Al2Te2Se in Cc / AMSET without the carriers' screening of phonons (r2SCAN's bands fitted to HSE06's, with spin-orbit coupling) / share of polar phonons in the pure crystal's scattering of holes at 600 K: 95 % / ratio of the best axis's peak power factor with holes at 600 K by AMSET to the worst axis's at that doping: 1.6 / peak power factor with holes at 600 K by AMSET along the best axis: 7.7 μW/(cm K²) / conductivity with 10¹⁹ holes per cm³ at 600 K by AMSET: 16 S/cm / mobility with 10¹⁹ holes per cm³ at 600 K by AMSET: 10 cm²/(V s)